DFT results

According to r2SCAN+rVV10, W4Mo3Te6S8 [P-3, #147] has a unit-cell volume (Z = 2) of 925.3 Å³.
According to r2SCAN, PtSnO4 [I41md] has a unit cell volume (Z = 4) of 275.8 Å³.
According to PBEsol, Ca2PdAu [Fm-3m] has a unit-cell volume of 349.4 Å³ and a number of formula units Z of 4.
At the SevenNet-l3i5 (machine-learned potential) level, corundum-type indium sulphide shows a volume of the unit cell (hexagonal axes) of 687.6 Å³, a number of formula units Z of 6 and a volume per atom of 22.92 Å³.
According to PBEsol, Ge3C [P-4m2, #115] has a unit cell volume of 67.79 Å³ and a number of formula units Z of 1.
At the r2SCAN level, SrPd2In [P6_3/mmc, #194] shows a cell volume (8 atoms) of 189.9 Å³.
At the r2SCAN+U level, Li4Fe3Cr3Sb2O16 [Cm, #8] shows a conventional cell volume of 576.2 Å³ and a number of formula units Z of 2.
According to LDA, HfZrSn2O8 [I-4, #82] has a unit cell volume of 266.8 Å³ and a number of formula units Z of 2.
According to PET-MAD-S 1.6 (machine-learned potential), MgZr2Cu [P4mm, #99] has a unit cell volume (Z = 1) of 79.03 Å³ and a volume per atom of 19.76 Å³.
According to r2SCAN, In2Ga2As3Sb [Cm, #8] has a volume of the conventional unit cell of 435.7 Å³, a number of formula units Z of 2 and a volume per atom of 27.23 Å³.
According to r2SCAN+rVV10, BaN4 [I4_1/amd, #141] has a conventional cell volume of 482.6 Å³ and a number of atoms in the cell of 20.
At the r2SCAN level, Sn4GePb7 [Cm] shows a cell volume of 912.7 Å³, a number of atoms in the cell of 24 and a volume per atom of 38.03 Å³.
According to r2SCAN+rVV10, beta-zirconium diiodide has a volume of the conventional unit cell (12 atoms) of 388.2 Å³.
According to r2SCAN+D3(BJ)-ATM, NaAlPo2 [I4/mcm, #140] has a conventional cell volume of 495.6 Å³ and a number of formula units Z of 4.
According to LDA, Ir3Pd [R-3m, #166] has a cell volume (hexagonal axes) of 166.8 Å³, a number of formula units Z of 3 and a volume per atom of 13.90 Å³.
According to LDA, MoAlSi [Fdd2, #43] has a cell volume V (Z = 8) of 333.2 Å³.